Simulation summary

Calculations on RuIrSe₄ (space group P2₁/c) with PBEsol yield a unit cell volume of 211.0 Å³, a number of formula units Z of 2 and a volume per atom of 17.58 Å³.
With MACE-MPA-0 (machine-learned potential), we obtain for ZnPb₃S₄ (space group R-3m) a unit cell volume (hexagonal axes, 24 atoms) of 580.7 Å³ and a volume per atom of 24.20 Å³.
With HSE06, we obtain for N-Nb2O5 (space group C2/m) a unit cell volume of 1567 Å³, a number of formula units Z of 16 and a volume per atom of 13.99 Å³.
Calculations on GaCu₄Ca (space group P-6m2) with PBE yield a unit cell volume (Z = 1) of 95.34 Å³.
With MACE-MPA-0+D3(BJ) (machine-learned potential), we obtain for double perovskite InAgCs₂F₆ a unit cell volume of 771.9 Å³, a number of formula units Z of 4 and a volume per atom of 19.30 Å³.
With PET-OMat-S (machine-learned potential), we obtain for Zn₃CdS₂Te₂ (space group R3m) a unit cell volume (hexagonal axes) of 628.1 Å³ and a number of formula units Z of 3.
Calculations on Ac₄La₃Po₈ (space group R-3m) with r2SCAN+rVV10 yield a unit cell volume (hexagonal axes) of 1796 Å³ and a number of formula units Z of 3.
Calculations on ZrSnO₃ (space group Pm-3m) with LAK yield a unit cell volume of 73.54 Å³ and a number of atoms in the cell of 5.